| Crystal | Space group | Method | Result |
|---|---|---|---|
| Rb3Mg2MnCl9 | P-3m1 | hybrid DFT (HSE06) | sizes of the largest moments within atomic spheres (Mn) 4.48 μB |
| MnInCrO₄ | #74 | hybrid DFT (HSE06) | sizes of the largest moments within atomic spheres (Mn) 4.08 μB; sizes of the largest moments within atomic spheres (Cr) 2.50 μB |